Simulation summary

Compound & Space group & Case & Functional & Remark & Result \\
\hline
trigonal ZrTiSnC & P$\bar{3}$m1, No. 164 & - & r²SCAN & - & formation energy -0.81 eV atom⁻¹ \\
monoclinic SnTeSe$_4$ & C2/m, No. 12 & hole transport & HSE06 + SOC & - & (S²σ/τ)_max at room temperature subject to abs(S) ≥ 100 μV/K 12 ×10¹⁰ W/(m K² s) \\
BaHfCl6 & C2/c & - & r²SCAN+rVV10 & - & m$_e$* 3.40 m₀ \\
hexagonal Ni$_3$Ga$_2$Al & P6/mmm, No. 191 & - & r²SCAN & - & theoretical bandgap 0.00 eV \\
hexagonal EuIn$_2$P$_2$ & P6$_3$/mmc, No. 194 & - & r²SCAN+rVV10 & - & theoretical bandgap 0.00 eV \\
cubic BaGeSi & P2$_1$3, No. 198 & - & r²SCAN & - & V$_{zz}$(Ba) 3.93 ×10²¹ V/m²; EFG asymmetry (Ba) 0.00; magnitude of e²qQ/h at the Ba site 22.4 MHz; highest ν$_{NQR}$(Ba) 11.2 MHz; V$_{zz}$(Ge) -11.1 ×10²¹ V/m²; EFG asymmetry (Ge) 0.00 \\
trigonal Rh$_3$Zn$_2$Sn & P$\bar{3}$m1, No. 164 & - & r²SCAN & - & reflectance at 450 nm 48 %; reflectance at 550 nm 53 %; reflectance at 633 nm 51 %; reflectance at 650 nm 51 % \\
P6$_3$/mmc SrAgP (10$\bar{1}$0) with an I4/mcm TiSb$_2$ (101) overlayer & - & - & r²SCAN+rVV10 & this method failed a lab check: work of separation & W$_{sep}$ 1.03 J m⁻² \\